revTPSS run on CsCl-type cesium auride finished: unit cell volume (2 atoms) = 76.04 Å³